At the r²SCAN+rVV10 with HSE06 band edges level, a Te_i center in orthorhombic mercury cadmium telluride HgCd2Te3 in Cmc2_1, orthorhombic shows a N_unpaired (q = +2) of 0.00, a N_unpaired (q = +1) of 1 and a N_unpaired (q = 0) of 0.00.
According to r²SCAN with HSE06 band edges, a Ce_Ga center in monoclinic gallium sesquioxide (on the 4i (0.34, 0, 0.19) site) (remark: further charges may be stable) has a N_unpaired (q = +1) of 0.00 and a N_unpaired (q = 0) of 1.
According to r²SCAN+rVV10 with HSE06 band edges, an In_Cd center in orthorhombic CdMg2S2Se in Cmc2_1, orthorhombic (remark: further charges may be stable) has a N_unpaired (q = +1) of 0.00 and a N_unpaired (q = 0) of 1.
According to r²SCAN with HSE06 band edges, Al on Mg's site in Mg2SeS in P3m1 (site 1b at 1/3 2/3 0.48) (remark: further charges may be stable) has a N_unpaired (q = +1) of 0.00 and a N_unpaired (q = 0) of 1.
According to r²SCAN with HSE06 band edges, interstitial H in Mg2GeO4 in Fd-3m has a N_unpaired (q = +1) of 0.00, a N_unpaired (q = 0) of 1 and a N_unpaired (q = -1) of 0.00.
According to r²SCAN with HSE06 band edges, a Hf_Mg center in cubic magnesium zinc selenide MgZn7Se8 in F-43m, cubic (remark: further charges may be stable) has a N_unpaired (q = +2) of 0.00 and a N_unpaired (q = +1) of 1.
According to r²SCAN with HSE06 band edges, interstitial N in Sr3WN4 in Pmn21 (remark: further charges may be stable) has a N_unpaired (q = +1) of 2, a N_unpaired (q = 0) of 1 and a N_unpaired (q = -1) of 0.00.
According to r²SCAN+rVV10 with HSE06 band edges, a Fe_W center in 2H-tungsten(IV) selenide in P6_3/mmc, hexagonal has a N_unpaired (q = +1) of 1, a N_unpaired (q = -1) of 3, a N_unpaired (q = -2) of 4 and a N_unpaired (q = -3) of 5.